Calculations on tetragonal PSn with r2SCAN+rVV10 yield a unit-cell volume (4 atoms) of 88.28 Å³.

Calculations on cesium hexachlorocerate(IV) (space group P-3m1) with r2SCAN meta-GGA yield a unit-cell volume of 299.4 Å³, a number of formula units Z of 1 and a volume per atom of 33.27 Å³.

Calculations on AgCd<sub>6</sub>Sn (space group P4/mmm, #123) with DFT (PBEsol) yield a unit-cell volume of 168.1 Å³ and a number of atoms in the cell of 8.

Calculations on AuNaS<sub>2</sub> (space group Amm2, #38) with r2SCAN meta-GGA yield a unit-cell volume (Z = 2) of 185.7 Å³.